First-principles data

SrNiSe₂O₈ (R3̄, rhombohedral) (at T = 300 K) was studied in r2SCAN+U, where its lattice thermal conductivity along the a axis equals 1.8 W m-1 K-1, its b-axis lattice thermal conductivity equals 1.8 W m-1 K-1 and its c-axis lattice thermal conductivity equals 1.4 W m-1 K-1.